Q: What does r2SCAN give for Sc2InSe (No. 166)?
A: The E_f is -1.15 eV per atom.

Q: What does r2SCAN+rVV10 give for C14H15IO4S (No. 2)?
A: The E_f is -0.22 eV per atom.

Q: What does BLYP give for Zr4TiO5 (No. 12) (remark: doubtful: it includes the strain energy of another functional's geometry)?
A: The E_f is -2.68 eV per atom.

Q: What does r2SCAN+rVV10 give for ScAlGe (No. 63)?
A: The E_f is -0.67 eV per atom.

Task: estimate the LDA result for BaLa3Pd (Pm-3m).
Answer: E_f -0.07 eV per atom

Task: estimate the PBEsol result for ScTiSnN (No. 186).
Answer: E_f -1.32 eV per atom

Q: What does PBEsol give for Pt7Ni4 (No. 2)?
A: The E_f is -0.05 eV per atom.

Q: What does r2SCAN give for MgRh2Al2 (No. 127)?
A: The E_f is -0.86 eV per atom.

Task: estimate the r2SCANh result for Ag16Al15ReSe24S8 (P1).
Answer: E_f -0.76 eV per atom

Q: What does PET-OMat-S (machine-learned potential) give for La3TiSb5 (No. 193)?
A: The E_f is -1.01 eV per atom.

Q: What does r2SCAN give for NiRh2Te2 (No. 72)?
A: The E_f is -0.28 eV per atom.

Q: What does r2SCAN+D4 give for CsRb2SbF6 (R3)?
A: The E_f is -2.80 eV per atom.